Within DFT (PBEsol), CSi₃ [P-3m1, trigonal] is found to have a D(E) averaged from about 0.2 eV below to about 0.2 eV above EF of 0.210 states/eV per atom. Within DFT (r2SCAN), YHfZn2 [P4/mmm] is found to have a D(E) averaged from about 0.2 eV below to about 0.2 eV above EF of 0.637 states/eV per atom, an average electron speed at the Fermi level of 2.818 10⁵ m/s, an intraband plasma frequency ωp (isotropic average) of 3.278 eV, an in-plane Drude plasma frequency of 3.756 eV, a bare c-axis plasma frequency ωp,c of 2.007 eV and a ρ0λ averaged over transport directions of 17.92 10⁻¹⁶ Ω m².